Simulation summary

[DFT-r2SCAN] Ag2Ca3Si4 (space group P-62m, hexagonal): cell volume V (Z = 1) = 195.5 Å³, volume per atom = 21.72 Å³